We ran r2SCAN meta-GGA on orthorhombic Zn6AuRh in Fmmm, #69 and found that its mean Bader basin volume (Rh) is 17.4 Å³, its mean Bader basin volume (Au) is 19.6 Å³ and its mean Bader basin volume (Zn) is 12.9 Å³. We ran r2SCAN meta-GGA on orthorhombic Sn2PdSr in Cmcm, #63 and found that its mean Bader basin volume (Sr) is 20.5 Å³, its mean Bader basin volume (Pd) is 24.8 Å³ and its mean Bader basin volume (Sn) is 30.0 Å³. When orthorhombic Ga2PtBa in Cmcm, #63 is calculated with r2SCAN meta-GGA, the mean Bader basin volume (Ba) is 27.8 Å³, the mean Bader basin volume (Pt) is 26.0 Å³ and the mean Bader basin volume (Ga) is 20.6 Å³. When monoclinic Sc6GeSe5 in C2/m, #12 is calculated with r2SCAN meta-GGA, the mean Bader basin volume (Sc) is 11.5 Å³, the mean Bader basin volume (Ge) is 30.1 Å³ and the mean Bader basin volume (Se) is 29.5 Å³. When monoclinic WNbTe4 in Cm, #8 is calculated with r2SCAN+rVV10, the mean Bader basin volume (Nb) is 14.8 Å³, the mean Bader basin volume (W) is 17.0 Å³ and the mean Bader basin volume (Te) is 31.2 Å³. When orthorhombic In3Zr13 in Amm2, #38 is calculated with r2SCAN meta-GGA, the mean Bader basin volume (Zr) is 21.7 Å³ and the mean Bader basin volume (In) is 27.8 Å³. We ran r2SCAN+rVV10 on orthorhombic K2CsBSe3 in Pmmn, #59 and found that its mean Bader basin volume (Cs) is 45.6 Å³, its mean Bader basin volume (K) is 22.3 Å³, its mean Bader basin volume (B) is 9.0 Å³ and its mean Bader basin volume (Se) is 46.1 Å³. We ran r2SCAN+rVV10 on monoclinic C10H17N3O5S in P2_1, #4 and found that its mean Bader basin volume (C) is 8.7 Å³, its mean Bader basin volume (H) is 4.1 Å³, its mean Bader basin volume (O) is 16.9 Å³, its mean Bader basin volume (N) is 12.3 Å³ and its mean Bader basin volume (S) is 30.7 Å³. When tetragonal Sc2SiO5 (scandium monosilicate) in I4_1/amd, #141 is calculated with r2SCAN meta-GGA, the mean Bader basin volume (Sc) is 8.4 Å³, the mean Bader basin volume (Si) is 2.9 Å³ and the mean Bader basin volume (O) is 15.9 Å³. We ran r2SCAN meta-GGA on monoclinic Pt4RhHf in C2/m, #12 and found that its mean Bader basin volume (Hf) is 11.3 Å³, its mean Bader basin volume (Rh) is 14.7 Å³ and its mean Bader basin volume (Pt) is 17.0 Å³. When Mg2IrCu in P4/mmm is calculated with r2SCAN meta-GGA, the mean Bader basin volume (Mg) is 5.2 Å³, the mean Bader basin volume (Ir) is 29.3 Å³ and the mean Bader basin volume (Cu) is 19.5 Å³. We ran r2SCAN meta-GGA on ZrAgZn in C2/m and found that its mean Bader basin volume (Zr) is 16.7 Å³, its mean Bader basin volume (Ag) is 20.7 Å³ and its mean Bader basin volume (Zn) is 17.1 Å³. When KCOF3 in P21/c is calculated with r2SCAN meta-GGA, the mean Bader basin volume (K) is 19.3 Å³, the mean Bader basin volume (C) is 2.1 Å³, the mean Bader basin volume (O) is 16.7 Å³ and the mean Bader basin volume (F) is 14.7 Å³. We ran r2SCAN meta-GGA on orthorhombic InRh6Hf5 in Immm, #71 and found that its mean Bader basin volume (Hf) is 13.0 Å³, its mean Bader basin volume (Rh) is 20.5 Å³ and its mean Bader basin volume (In) is 17.2 Å³. When monoclinic Mg2Sr2P3 in C2/m, #12 is calculated with r2SCAN meta-GGA, the mean Bader basin volume (Sr) is 19.5 Å³, the mean Bader basin volume (Mg) is 6.6 Å³ and the mean Bader basin volume (P) is 38.7 Å³. We ran r2SCAN+rVV10 on orthorhombic Cd3AsCl3 in Pnma, #62 and found that its mean Bader basin volume (Cd) is 21.2 Å³, its mean Bader basin volume (As) is 29.9 Å³ and its mean Bader basin volume (Cl) is 30.5 Å³. We ran r2SCAN meta-GGA on tetragonal Zn2PtIr in P4/mmm, #123 and found that its mean Bader basin volume (Ir) is 18.0 Å³, its mean Bader basin volume (Pt) is 17.8 Å³ and its mean Bader basin volume (Zn) is 9.7 Å³. When orthorhombic Y3SbSe6 in Cmc2_1, #36 is calculated with r2SCAN+rVV10, the mean Bader basin volume (Y) is 15.5 Å³, the mean Bader basin volume (Sb) is 25.3 Å³ and the mean Bader basin volume (Se) is 32.7 Å³. When orthorhombic BiLa4TeS2 in Imma, #74 is calculated with r2SCAN+rVV10, the mean Bader basin volume (La) is 24.0 Å³, the mean Bader basin volume (Bi) is 43.5 Å³, the mean Bader basin volume (Te) is 41.4 Å³ and the mean Bader basin volume (S) is 29.2 Å³. When orthorhombic FeBaN3 in Cmcm, #63 is calculated with r2SCAN meta-GGA, the mean Bader basin volume (Ba) is 24.4 Å³, the mean Bader basin volume (Fe) is 10.0 Å³ and the mean Bader basin volume (N) is 13.8 Å³. When Na3Cu3As2 in R-3m is calculated with r2SCAN meta-GGA, the mean Bader basin volume (Na) is 9.9 Å³, the mean Bader basin volume (Cu) is 18.3 Å³ and the mean Bader basin volume (As) is 35.0 Å³. When Li3AgPu2Se6 in C2/m is calculated with r2SCAN meta-GGA, the mean Bader basin volume (Li) is 4.1 Å³, the mean Bader basin volume (Ag) is 20.0 Å³, the mean Bader basin volume (Pu) is 19.7 Å³ and the mean Bader basin volume (Se) is 33.8 Å³. We ran r2SCAN meta-GGA on rhombohedral Cu3BiSe3 in R-3, #148 and found that its mean Bader basin volume (Bi) is 23.4 Å³, its mean Bader basin volume (Cu) is 13.8 Å³ and its mean Bader basin volume (Se) is 27.4 Å³. When monoclinic Ga8Cu2Pd in C2/m, #12 is calculated with r2SCAN meta-GGA, the mean Bader basin volume (Pd) is 19.6 Å³, the mean Bader basin volume (Cu) is 14.4 Å³ and the mean Bader basin volume (Ga) is 16.2 Å³.